{"compound": "hcp lutetium", "system": "uniaxial strain ε = +0.75% along [11-20]", "method": "DFT-HSE06", "remark": "without LO-TO splitting", "highest zone-center phonon frequency [cm⁻¹]": 124}
{"compound": "H2As2ZrO6", "space_group": "#164", "method": "rVV10", "remark": "without LO-TO splitting", "highest zone-center phonon frequency [cm⁻¹]": 2186}